DFT results

CuCrP2Se6 (copper chromium selenophosphate) (#5), (001) surface plane, terminated by 3 Se over P; r2SCAN+rVV10; E_cleav: 18.8 meV Å⁻²; scalar surface stress ½ Tr f (positive if tensile): 0.0 N/m